r2SCAN run on SrPtAs in P63/mmc, hexagonal finished: unit cell volume (6 atoms) = 142.1 Å³
r2SCAN+D4 run on AsHBr2 in P21, monoclinic finished: unit cell volume = 196.3 Å³, number of atoms in the cell = 8, volume per atom = 24.54 Å³
optB88-vdW run on ordered Sc0.5Al0.5N in P3m1, trigonal finished: unit cell volume (4 atoms) = 50.46 Å³
PBEsol run on Sr2AgAuBi2 in P-4m2, tetragonal finished: unit cell volume (6 atoms) = 176.1 Å³